Computed values

r2SCAN+rVV10 predicts that GaSe₂ [P1̄] has a bulk modulus B0 of 26 GPa. r2SCAN meta-GGA gives GaZn₃Sr₄ [Pm] a bulk modulus B0 of 28 GPa. r2SCAN meta-GGA predicts that NiBiTe [P2₁3] has a bulk modulus B0 of 81 GPa. DFT (PBEsol) predicts that Ir₂FeMo [Pmmm] (lattice fixed to that of CrFeIr₂) has a bulk modulus B0 of 422 GPa. r2SCAN+rVV10 gives Co₈Nd₈CsSi₈ [Cmmm] a bulk modulus B0 of 24 GPa. DFT (PBEsol) predicts that AuCoO₂ [R3̄m] has a bulk modulus B0 of 216 GPa. r2SCAN+U predicts that double perovskite FeCoLa₂O₆ [R3̄] has a bulk modulus B0 of 179 GPa. r2SCAN meta-GGA predicts that NiMgBN [P4/nmm] has a bulk modulus B0 of 169 GPa. r2SCAN+rVV10 gives germanium disulfide [R3̄m] a bulk modulus B0 of 41 GPa. In experiments on GeS2 (amorphous), the bulk modulus is 13.5 GPa. DFT (PBEsol) predicts that ordered NaSe₀.₂₅S₀.₇₅ [P3m1] has a bulk modulus B0 of 26 GPa. r2SCAN+U gives Fe₃Mg₈Cu₉Sb₄O₂₇ [P1] a bulk modulus B0 of 137 GPa. r2SCAN+D4 gives GeNb₉O₉Cl₂₀F [P1] a bulk modulus B0 of 22 GPa. rev-vdW-DF2 gives AlAuS₂ [Pccm] a bulk modulus B0 of 28 GPa. r2SCAN meta-GGA gives IrTiGe [Pnma] a bulk modulus B0 of 205 GPa. r2SCAN meta-GGA gives Al₅RuZr [P4/mmm] a bulk modulus B0 of 121 GPa. r2SCAN meta-GGA gives GaCoFe₁₄ [Cmmm] a bulk modulus B0 of 176 GPa. r2SCAN+U gives FeMgGe₂O₆ [C2/c] a bulk modulus B0 of 132 GPa. r2SCAN meta-GGA gives ScZn₂SbO₆ [R3] a bulk modulus B0 of 189 GPa. r2SCAN meta-GGA gives Cu₈Ge₃ [C2/m] a bulk modulus B0 of 136 GPa. r2SCAN meta-GGA predicts that GaNdBaO₄ [P2₁2₁2₁] has a bulk modulus B0 of 110 GPa. r2SCAN meta-GGA predicts that AlCr₅Nb₆ [Immm] has a bulk modulus B0 of 158 GPa. vdW-DF2 predicts that CdCuLaAs₂ [P3m1] has a bulk modulus B0 of 46 GPa. MACE-MPA-0 (machine-learned potential) predicts that Hf5Bi4 [I4/m] has a bulk modulus B0 of 51 GPa. DFT (PBEsol) gives Al₅PtTi [P4/mmm] a bulk modulus B0 of 121 GPa.